We ran r2SCAN+rVV10 on Al2 Ge2 O7 (C2/c, no. 15) and found that its cell volume is 499.0 Å³, its number of atoms in the cell is 44 and its volume per atom is 11.34 Å³. When In5AlN6 (Cm) is calculated with DFT-r2SCAN, the cell volume is 352.2 Å³ and the number of atoms in the cell is 24.